According to r2SCAN+D3(BJ), BiF3 (Cmcm, #63) has a conventional cell volume of 213.9 Å³, a number of formula units Z of 4 and a volume per atom of 13.37 Å³. At the HSE06 level, Ge4Se3Te (Cmmm, #65) shows a conventional cell volume of 371.1 Å³ and a number of formula units Z of 2. At the PET-OMAD-S (machine-learned potential) level, CaMgO2 (R-3m, #166) shows a unit-cell volume (hexagonal axes) of 136.7 Å³ and a number of atoms in the cell of 12. At the MACE-MPA-0 (machine-learned potential) level, Ir2MoNi2W3 (Fmm2, #42) shows a volume of the unit cell of 454.7 Å³ and a number of formula units Z of 4. At the HSE06 level, Br5ClInRbSn (P1, #1) (remark: doubtful: the cells may differ in a second way, such as a distortion that only some of them made, so their differences needn't come from the stated change) shows a conventional cell volume of 347.3 Å³ and a number of formula units Z of 1. At the PET-OMAD-S (machine-learned potential) level, vacancy-ordered double perovskite Cl6Cs2Sn shows a unit-cell volume of 1108 Å³ and a number of atoms in the cell of 36. According to PBEsol, Ca8CdPd3 (P422, #89) has a conventional cell volume of 332.6 Å³ and a number of atoms in the cell of 12. At the r2SCAN level, Au4Ta (I4/m, #87) shows a cell volume (10 atoms) of 173.0 Å³. At the r2SCAN level, CSc2 (P-3m1, #164) shows a conventional cell volume (Z = 1) of 54.37 Å³. According to r2SCAN+D3(BJ), AsIRa2 (R-3m, #166) has a cell volume (hexagonal axes) of 543.4 Å³ and a number of atoms in the cell of 12. At the r2SCAN level, Ca3NTl (Pm-3m, #221) shows a unit cell volume (Z = 1) of 118.8 Å³ and a volume per atom of 23.75 Å³. According to HSE06+D3, CdRaSiTe4 (I222, #23) has a volume of the unit cell (14 atoms) of 489.0 Å³ and a volume per atom of 34.93 Å³. According to PBEsol, Cd2HgSe3 (P3m1) has a volume of the unit cell (6 atoms) of 170.3 Å³. At the PBEsol level, C3NbTa2 (Amm2, #38) shows a unit cell volume (Z = 2) of 135.9 Å³. At the r2SCAN level, CoIn5Tm (P4/mmm, #123) shows a cell volume V of 151.3 Å³, a number of formula units Z of 1 and a volume per atom of 21.62 Å³. At the optB88-vdW level, AuSb (I4/mmm, #139) shows a cell volume V (8 atoms) of 192.3 Å³. According to r2SCAN+rVV10, CsMnH3 (R-3m) has a unit cell volume (hexagonal axes, 30 atoms) of 503.1 Å³ and a volume per atom of 16.77 Å³. According to HSE06+D3, AlSiCN (P3m1) has a unit cell volume of 40.44 Å³ and a number of formula units Z of 1. At the r2SCAN level, CaMg2PdPt (Cmcm, #63) shows a volume of the unit cell of 412.1 Å³, a number of formula units Z of 4 and a volume per atom of 20.60 Å³. At the MACE-MPA-0 (machine-learned potential) level, LiCuO2 (Cmcm) shows a conventional cell volume of 178.5 Å³, a number of formula units Z of 4 and a volume per atom of 11.16 Å³. According to PBEsol, hexagonal Mn5Ge3 (P63/mcm) has a unit-cell volume of 208.6 Å³ and a number of formula units Z of 2. At the PBE level, In (I4/mmm) shows a unit-cell volume of 54.96 Å³, a number of atoms in the cell of 2 and a volume per atom of 27.48 Å³. At the LDA level, N2TiZn (I-42d, #122) shows a volume of the unit cell of 184.5 Å³ and a number of atoms in the cell of 16. At the r2SCAN+rVV10 level, KMn2Sn2Te8Tl3 (P222, #16) shows a unit cell volume of 516.2 Å³, a number of atoms in the cell of 16 and a volume per atom of 32.26 Å³.